When CaScS2 [P6_3/mmc, hexagonal] is calculated with DFT-r2SCAN, the volume per atom is 20.1 A^3/atom.

When PtAu2Al6 [I4/mmm, tetragonal] is calculated with DFT-r2SCAN, the calculated density is 7.80 g cm⁻³, the energy above the convex hull of competing phases is 2 meV atom⁻¹, the cohesive energy per atom is 4.43 eV per atom and the density of states at the Fermi level is 0.34 per eV per atom.

When Co2NiCu [I-4m2, tetragonal] is calculated with DFT-PBEsol, the c12 is 176.8 GPa, the c13 is 186.2 GPa, the c33 is 293.5 GPa, the c44 is 140.7 GPa, the maximum spin magnetic moment on a single atom is 1.704 Bohr magnetons and the isotropic Poisson ratio (VRH) is 0.312.

We ran r²SCAN+DMFT at 600 K with a fixed double counting, paramagnetic on Ti2TaMn3Ge3 [Amm2, orthorhombic] (double counting: fixed, bands: r2scan, kelvin: 600) and found that its E_g (DMFT, paramagnetic) is 0.0 eV, its largest persistent on-site moment along one axis in the paramagnetic DMFT solution is 1.20 Bohr magnetons and its maximum root-mean-square z component of the instantaneous local moment in DMFT is 2.31 Bohr magnetons.

We ran DFT-HSE06 on NaCaFeH6 [F-43m, cubic] and found that its calculated min. direct gap is 3.29 eV.

When dilute Ti(Nb) in monoclinic Nb6C5 is calculated with DFT-r2SCAN (remark: with a chemical potential of -1.28 eV for the replaced atom), the heat of solution with respect to the pure elemental solute is -2.09 eV.

We ran r²SCAN+U on La2Mo2O7 [I41/a] and found that its G-modulus is 80 GPa and its tensile modulus is 210 GPa.

We ran DFT-HSE06 on In2ThBr6 [C2/c, monoclinic] and found that its calculated bandgap is 3.51 eV.

When La4CoNi [Pmc21] is calculated with DFT-r2SCAN, the bulk modulus B is 39 GPa.

When Ba3CaSe4 [P4/mmm, tetragonal] is calculated with r²SCAN+rVV10, the bulk modulus B is 42 GPa.

We ran r²SCAN+rVV10 on C32H26F10N2O4 [P-1, triclinic] and found that its energy separation between the two highest valence bands is 0.00 eV.

We ran r²SCAN+rVV10 shifted to the HSE06 gap on Cs2ThI5Cl [I4mm, tetragonal] and found that its n(0) is 1.95, its high-frequency dielectric constant is 3.78, its optical constant n at 589 nm is 2.02, its optical birefringence (λ → ∞) is 0.034, its birefringence value (Δn) at λ = 589 nm is 0.041 and its ν_d is 17.

When LaMg2GaGe [I4mm] is calculated with DFT-r2SCAN, the orbital-resolved DOS at E_F for La 5d (eV⁻¹ per La atom) is 0.80, the orbital-resolved DOS at E_F for La 4f (eV⁻¹ per La atom) is 0.099, the orbital-resolved DOS at E_F for Ga 4s (eV⁻¹ per Ga atom) is 0.070, the orbital-resolved DOS at E_F for Ga 4p (eV⁻¹ per Ga atom) is 0.42, the orbital-resolved DOS at E_F for Ge 4s (eV⁻¹ per Ge atom) is 0.048 and the orbital-resolved DOS at E_F for Ge 4p (eV⁻¹ per Ge atom) is 0.23.

We ran HSE06 with spin–orbit coupling on hole carriers in CrVO4-type indium phosphate and found that its 900 K Seebeck coefficient when doped to 1e+18 carriers per cubic centimeter is 732 μV/K, its 900 K Seebeck coefficient when doped to 1e+19 carriers per cubic centimeter is 534 μV/K, its 900 K Seebeck coefficient when doped to 1e+20 carriers per cubic centimeter is 340 μV/K and its 900 K Seebeck coefficient when doped to 1e+21 carriers per cubic centimeter is 174 μV/K.

When SrCaLaBiO6 [P-4n2] is calculated with DFT-r2SCAN (remark: has imaginary modes; without LO-TO splitting), the highest-frequency Γ mode without LO–TO splitting is 692 cm-1.

We ran TASK on a sheet of LaH2Cl [R-3m] (3 layers) and found that its E_vac − E_VBM is 6.51 eV.

We ran DFT-r2SCAN on ilmenite-type lithium niobate and found that its largest principal value of the r2SCAN BTE lattice thermal conductivity tensor at 300 K is 3.21 W/(m·K).

When NaYIn2Cl6 [R3, rhombohedral] is calculated with DFT-HSE06, the bulk modulus B is 15 GPa.

When KInPuCl5 [P-1, triclinic] is calculated with r²SCAN+U, the 5f orbital population per Pu atom (occupied states) is 5.2, the occupied Pu 5f band centre relative to the VBM is -0.61 eV, the 3p orbital population per Cl atom (occupied states) is 5.5 and the occupied Cl 3p band centre relative to the VBM is -2.77 eV.

We ran r²SCAN+U+rVV10 shifted to the HSE06 gap on C2H14F4N2O2V [P-1] and found that its direct optical absorption onset E_onset at 1 μm⁻¹ is 6.87 eV, its calculated excess of the optical onset over the energy gap is 2.43 eV, its direct optical absorption onset E_onset at 10 μm⁻¹ is 6.96 eV, its direct contribution to the absorption coefficient at 589 nm is 0.00 per μm and its ideal solar cell efficiency for a 0.5 μm thick absorber with direct absorption only is 0.0 %.

When Zr2Fe2Co15 [R-3m, rhombohedral] is calculated with DFT-r2SCAN, the electric field gradient (EFG) V_zz at zirconium nuclei is 3.70 ×10²¹ V/m², the η of the EFG at Zr is 0.00, the magnitude of the Zr quadrupole coupling constant is 15.7 MHz, the frequency of the uppermost Zr NQR line is 4.72 MHz, the electric field gradient (EFG) V_zz at iron nuclei is 0.22 ×10²¹ V/m² and the η of the EFG at Fe is 0.00.

When krypton [Fm-3m, cubic] (under 8 GPa) is calculated with r²SCAN+D3(BJ), the volume per atom is 28.5 A^3/atom.

We ran r²SCAN+rVV10 with HSE06 band edges on the Co3O4(110) (Fd-3m)/LiCoO2(10-14) (R-3m) heterojunction, coincidence cell 2 and found that its ΔE_v (Co3O4 relative to LiCoO2) is 0.0214 eV and its ΔE_c (Co3O4 relative to LiCoO2) is -1.03 eV.

When CaC2-III [C2/m] is calculated with DFT-r2SCAN, the G-modulus is 15 GPa and the tensile modulus is 42 GPa.